{"compound": "Ta impurity in Al at T = 700 K", "method": "r²SCAN", "volume change per dissolved impurity atom [Å³]": 1.89}